Simulation summary

Be11CP6 (R3); r2SCAN+rVV10; magnetic moment per formula unit: 0.00 μB
Nb5Mn5Si6 (P31m); r²SCAN (remark: another spin order may be lower); magnetic moment per formula unit: 13.31 μB
ErVS4 (I41/amd); HSE (remark: another spin order may be lower); magnetic moment per formula unit: 3.0 μB
Mg2CuO3 (Immm); GGA-PBEsol (remark: other calculations of this phase find no net moment); magnetic moment per formula unit: 0.69 μB
CdCo3O4 (R-3m); PBEsol+SOC; magnetic moment per formula unit: 0.00 μB
Co2NiPt4Au2 (C2/m); r²SCAN; magnetic moment per formula unit: 0.00 μB
MgCd2P2 (P-3m1); r²SCAN; magnetic moment per formula unit: 0.00 μB
Ti2MoN4 (Pnnm); r²SCAN; magnetic moment per formula unit: 0.00 μB
La17MnSn6O36 (P1); HSEsol (remark: the magnetic order is undecided); magnetic moment per formula unit: 4.00 μB
BaCoIrP2 (I-4m2); r²SCAN; magnetic moment per formula unit: 0.00 μB
WMnO4 (Cmmm); MGGAC; magnetic moment per formula unit: 0.00 μB
FeRh4ZnPb2 (P4/mmm); r²SCAN (remark: another spin order may be lower); magnetic moment per formula unit: 4.15 μB
Li2WO4 (I-42d); PBE0; magnetic moment per formula unit: 0.00 μB
AgCuAl2Te4 (I-4); HSE06+D3; magnetic moment per formula unit: 0.00 μB
MnFeCo3Pt3 (Pmmm); r2SCAN+rVV10 (remark: another spin order may be lower); magnetic moment per formula unit: 12.86 μB
KAm2Cl8 (P-1); r2SCAN+rVV10; magnetic moment per formula unit: 11.0 μB
K2Os2O9 (R-3); r²SCAN; magnetic moment per formula unit: 0.00 μB
CoCu3 (R-3m); AM05 (remark: other calculations of this phase find no net moment); magnetic moment per formula unit: 1.43 μB
Ag2CuSbS4 (Pmn21); r²SCAN; magnetic moment per formula unit: 0.00 μB
Li3MgV2Pd18 (I4mm); r2SCAN+rVV10 (remark: another spin order may be lower); magnetic moment per formula unit: 2.08 μB
CrSnV3Te8 (R3m); r2SCAN+rVV10; magnetic moment per formula unit: 8.75 μB
Sr5Co2Fe2O11 (Aea2); r2SCAN+U; magnetic moment per formula unit: 0.00 μB
RbVN2 (P4/nmm); r2SCAN+rVV10; magnetic moment per formula unit: 0.00 μB
Sr2SnBi2 (Immm); GGA-PBEsol; magnetic moment per formula unit: 0.00 μB